{"compound": "wurtzite indium antimonide", "method": "r2SCAN", "energy relative to the C2/m structure [meV/atom]": -370.5}